Simulation summary

Task: estimate the r2SCAN result for orthorhombic LuB3 [Pmc21] (remark: the crystal is unstable).
Answer: −ΔE for reaction with Mg(s) 0.07 eV per Mg atom